At the r2SCAN meta-GGA level, the (001) surface of Tl2Cu2ZrTe4 (C2/m) shows a VBM depth below vacuum of 3.5 eV.
At the MS-B86bl level, TiSi3C4 (P3m1) shows a directional harmonic mean hole mass ⟨1/mh*⟩⁻¹ of 0.707 m0.